## benitoite-type BaSi₄O₉, barium diffusing interstitially, ion charge: 2, path: the easiest
HSE06 on a learned potential's paths results
diffusion energy barrier: 3.56 eV